Simulation summary

Compound & Symmetry & Theory & Unit cell volume (36 atoms) [Å³] \\
\hline
Y6GaSi2 & Immm & DFT (r2SCAN) & 928.8 \\